Calculations on pyrite-type OsS2 [Pa-3] with DFT-PBE yield an a-axis length of 5.662 Å. As measured, it has a = 5.61 Å (pyrite).